Calculated properties

Task: estimate the DFT-r2SCAN result for a (110) slab of Heusler Rh2MnSn (space group Fm-3m) (Rh2MnSn-terminated, with Rh2MnSn beneath).
Answer: specific surface energy 1.56 J/m^2

Q: What does r²SCAN+U give for a (110) slab of C2/c clinoferrosilite (FeSiO3) (O-terminated, with Fe beneath, from the bulk band edges)?
A: The surface IP is 5.75 eV.

Q: What does TASK give for an aluminum dopant on a zinc site (site 2 of 3) in Mg2Zn5O7 (space group R-3m) (x_Al = 20%) (remark: doubtful)?
A: The M_tot per cell is 0.101 Bohr magnetons and the highest spin moment of any atom is 0.033 Bohr magnetons.

Task: estimate the r²SCAN+rVV10 result for Fm-3m Ir(111) on P42/nmc ZrO2(101) (remark: this method failed a lab check: work of separation).
Answer: ideal work of separation 1.58 J/m^2